crystal & symmetry & method & remark & result \\
\hline
Sc$_{2}$MnAuC & P4/mmm & r2SCAN & - & elastic modulus c$_{11}$ 255 GPa; elastic modulus c$_{12}$ 42.2 GPa; elastic modulus c$_{13}$ 61.2 GPa; elastic modulus c$_{33}$ 263 GPa; elastic modulus c$_{44}$ 69.7 GPa; elastic modulus c$_{66}$ 65.3 GPa \\
ScZrPd$_{2}$ & Cmcm & r2SCAN & - & real dielectric function ε$_{1}$(633 nm) -5.9; imaginary dielectric function ε$_{2}$(633 nm) 13 \\
CaGdCuTe$_{3}$ & Cmcm & r2SCAN+rVV10 & - & CBM effective mass 0.60 mₑ \\
LiThSnP3 & P-3m1 & r2SCAN+rVV10 & - & ΔE$_{f}$ -0.71 eV/atom \\
amorphous aluminum magnesium silicon zirconium oxynitride (Mg/(Al+Mg+Si+Zr) = 0.28, Si/(Al+Mg+Si+Zr) = 0.27, Zr/(Al+Mg+Si+Zr) = 0.15, N/(N+O) = 0.5) & - & r2SCAN with HSE06's shift & a learned potential made the glass & calculated Tauc gap energy E$_{T}$ 3.932 eV; index of refraction at 633 nm 1.978 \\
LaY3Pd4 & Pm & r2SCAN & - & spectral width of the indefinite-permittivity range 0.00 eV; average interband dielectric loss factor ε″ over the 800–2500 nm band 35 \\
TlCu2Br8 & P-1 & HSE06 & - & calculated E$_{gap}$ 1.40 eV \\
(21-31)-oriented Y$_{3}$InO$_{6}$ surface & R-3 & r2SCAN & - & surface energy γ 1.34 J/m^2 \\